DFT results

Li2EuGeS4 (No. 121) / r²SCAN+U / minimum magnon velocity v_min 0.23 km/s